DFT results

Crystal  Symmetry  Functional  Result
zinc telluride  -  PBE  unit cell volume 236.0 Å³; number of formula units Z 4
Mo4Cr  P-1  HSEsol  unit cell volume 71.79 Å³; number of atoms in the cell 5
Hf2TiS6  C2/m  r²SCAN+D3(BJ)  unit cell volume (18 atoms) 380.7 Å³
AuCuO2  R-3m  PBEsol  unit cell volume (hexagonal axes) 168.1 Å³; number of formula units Z 3
yttrium cobalt telluride Y<sub>5</sub>Co<sub>2</sub>Te<sub>2</sub>  Cmcm  r2SCAN  unit cell volume 908.3 Å³; number of formula units Z 4; volume per atom 25.23 Å³
ZnAl2SnN4  I-42m  r2SCAN  unit cell volume (16 atoms) 189.4 Å³
vanadium chromium gallium carbide VCrGaC  P-3m1  MACE-MPA-0 (machine-learned potential)  unit cell volume (8 atoms) 93.29 Å³; volume per atom 11.66 Å³
Co<sub>6</sub>HfGe<sub>3</sub>Si<sub>3</sub>  P-6m2  PBEsol  unit cell volume (Z = 1) 159.6 Å³; volume per atom 12.28 Å³
yttrium zirconium oxide Y<sub>2</sub>ZrO<sub>5</sub>  Pnma  r2SCAN  unit cell volume (32 atoms) 377.3 Å³
VS  Cmcm  r2SCAN  unit cell volume (8 atoms) 105.9 Å³
potassium thallium indium iodide K<sub>2</sub>TlInI<sub>4</sub>  P2/m  r²SCAN+rVV10  unit cell volume 340.2 Å³; number of atoms in the cell 8
intermetallic WPt<sub>2</sub>Co  Cmcm  MACE-MPA-0 (machine-learned potential)  unit cell volume (16 atoms) 228.5 Å³; volume per atom 14.28 Å³